DFT results

compound & symmetry & theory & result \\
\hline
Sn$_2$Ca$_5$As$_6$ & No. 10 & r2SCAN meta-GGA & magnetic moment 0.00 μB/formula unit \\
half-Heusler MgPtSb & F-43m & DFT (PBE) & net moment per formula unit 0.00 μB \\